{"formula": "Ba3Gd4O9", "sg": "R32", "case": "(0001) surface, ending in Gd over 3 O", "xc": "r2SCAN", "calculated gap at face [eV]": 1.34}
{"formula": "Mn3Ni2O8", "sg": "C2/m, #12", "case": "(110) surface plane, outermost layer O, subsurface O and Ni", "xc": "r2SCAN+U", "calculated gap at face [eV]": 1.07}